DFT results

* tetragonal TiPd3In2 intermetallic (space group P4/mmm, tetragonal): r2SCAN Im ε_inter at ħω = 3 eV 12, Im ε_inter at ħω = 5 eV 9.1
* hexagonal SrIr6SiSb3 (space group P-6m2, hexagonal): r2SCAN Im ε_inter at ħω = 3 eV 18, Im ε_inter at ħω = 5 eV 10
* trigonal hafnium cobalt copper germanide Hf2CoCuGe2 (space group P3m1, trigonal): r2SCAN Im ε_inter at ħω = 3 eV 17, Im ε_inter at ħω = 5 eV 12
* tetragonal CrFeAl intermetallic (space group I4mm, tetragonal): r2SCAN Im ε_inter at ħω = 0.5 eV 28, Im ε_inter at ħω = 0.75 eV 25, Im ε_inter at ħω = 1 eV 25, Im ε_inter at ħω = 1.25 eV 26, Im ε_inter at ħω = 1.5 eV 24, Im ε_inter at ħω = 2 eV 26
* trigonal Pt4Cu3Al2 intermetallic (space group P-3m1, trigonal): r2SCAN Im ε_inter at ħω = 3 eV 8.6, Im ε_inter at ħω = 5 eV 6.4
* Pd5Zn2P (space group Pbam): r2SCAN Im ε_inter at ħω = 3 eV 11, Im ε_inter at ħω = 5 eV 6.8
* hexagonal hafnium iridium germanide HfIrGe (space group P-62m, hexagonal): r2SCAN Im ε_inter at ħω = 0.5 eV 1.9, Im ε_inter at ħω = 0.75 eV 3.0, Im ε_inter at ħω = 1 eV 8.1, Im ε_inter at ħω = 1.25 eV 10, Im ε_inter at ħω = 1.5 eV 18, Im ε_inter at ħω = 2 eV 17
* La3Au4Al2 (space group C2/m): r2SCAN Im ε_inter at ħω = 0.5 eV 72, Im ε_inter at ħω = 0.75 eV 54, Im ε_inter at ħω = 1 eV 37, Im ε_inter at ħω = 1.25 eV 31, Im ε_inter at ħω = 1.5 eV 24, Im ε_inter at ħω = 2 eV 15
* cubic Cu3Si (tricopper silicide) (space group Pm-3n, cubic): r2SCAN Im ε_inter at ħω = 3 eV 16, Im ε_inter at ħω = 5 eV 6.9
* monoclinic barium palladium silicide BaPdSi (space group P21/c, monoclinic): r2SCAN Im ε_inter at ħω = 0.5 eV 36, Im ε_inter at ħω = 0.75 eV 31, Im ε_inter at ħω = 1 eV 25, Im ε_inter at ħω = 1.25 eV 21, Im ε_inter at ħω = 1.5 eV 20, Im ε_inter at ħω = 2 eV 11
* SrAg4Ga2 (space group P42/mnm): r2SCAN Im ε_inter at ħω = 0.5 eV 71, Im ε_inter at ħω = 0.75 eV 55, Im ε_inter at ħω = 1 eV 37, Im ε_inter at ħω = 1.25 eV 26, Im ε_inter at ħω = 1.5 eV 23, Im ε_inter at ħω = 2 eV 16
* orthorhombic ordered Nb5Sn1.5Ge1.5 (space group Fmm2, orthorhombic): r2SCAN Im ε_inter at ħω = 0.5 eV 71, Im ε_inter at ħω = 0.75 eV 52, Im ε_inter at ħω = 1 eV 39, Im ε_inter at ħω = 1.25 eV 32, Im ε_inter at ħω = 1.5 eV 28, Im ε_inter at ħω = 2 eV 23
* tetragonal lithium tantalum oxide Li4TaO5 (space group I4/m, tetragonal): r2SCAN Im ε_inter at ħω = 3 eV 0.20, Im ε_inter at ħω = 5 eV 0.41
* monoclinic Y6C3TeS2 (space group C2/m, monoclinic): r2SCAN Im ε_inter at ħω = 0.5 eV 2.5, Im ε_inter at ħω = 0.75 eV 6.0, Im ε_inter at ħω = 1 eV 6.6, Im ε_inter at ħω = 1.25 eV 6.5, Im ε_inter at ħω = 1.5 eV 6.5, Im ε_inter at ħω = 2 eV 7.8
* orthorhombic neodymium zinc germanide Nd2Zn3Ge6 (space group Cmcm, orthorhombic): r2SCAN Im ε_inter at ħω = 0.5 eV 43, Im ε_inter at ħω = 0.75 eV 23, Im ε_inter at ħω = 1 eV 24, Im ε_inter at ħω = 1.25 eV 27, Im ε_inter at ħω = 1.5 eV 29, Im ε_inter at ħω = 2 eV 25
* tetragonal FeIr3Al4 intermetallic (space group P4/mmm, tetragonal): r2SCAN Im ε_inter at ħω = 3 eV 11, Im ε_inter at ħω = 5 eV 8.7
* Mg2Rh4Zn2B (space group I4/mmm): r2SCAN Im ε_inter at ħω = 0.5 eV 92, Im ε_inter at ħω = 0.75 eV 47, Im ε_inter at ħω = 1 eV 37, Im ε_inter at ħω = 1.25 eV 26, Im ε_inter at ħω = 1.5 eV 19, Im ε_inter at ħω = 2 eV 11
* tetragonal MnNi3Al4 intermetallic (space group P4/mmm, tetragonal): r2SCAN Im ε_inter at ħω = 0.5 eV 99, Im ε_inter at ħω = 0.75 eV 32, Im ε_inter at ħω = 1 eV 21, Im ε_inter at ħω = 1.25 eV 15, Im ε_inter at ħω = 1.5 eV 12, Im ε_inter at ħω = 2 eV 9.4
* tetragonal calcium nickel iridium antimonide Ca2Ni3IrSb4 (space group P-4m2, tetragonal): r2SCAN Im ε_inter at ħω = 3 eV 9.6, Im ε_inter at ħω = 5 eV 7.6
* orthorhombic actinium rhodium silicide AcRh2Si (space group Cmcm, orthorhombic): r2SCAN Im ε_inter at ħω = 3 eV 15, Im ε_inter at ħω = 5 eV 6.3
* tetragonal SrAu4Cd2 intermetallic (space group I4/mmm, tetragonal): r2SCAN Im ε_inter at ħω = 3 eV 6.6, Im ε_inter at ħω = 5 eV 3.9
* CaPdZn2 (space group Cmcm): r2SCAN Im ε_inter at ħω = 3 eV 6.6, Im ε_inter at ħω = 5 eV 3.1
* orthorhombic tantalum niobium boride TaNb2B4 (space group Immm, orthorhombic): r2SCAN Im ε_inter at ħω = 0.5 eV 60, Im ε_inter at ħω = 0.75 eV 45, Im ε_inter at ħω = 1 eV 32, Im ε_inter at ħω = 1.25 eV 22, Im ε_inter at ħω = 1.5 eV 21, Im ε_inter at ħω = 2 eV 18
* orthorhombic hafnium aluminum carbide Hf4AlC2 (space group Cmcm, orthorhombic): r2SCAN Im ε_inter at ħω = 3 eV 13, Im ε_inter at ħω = 5 eV 8.2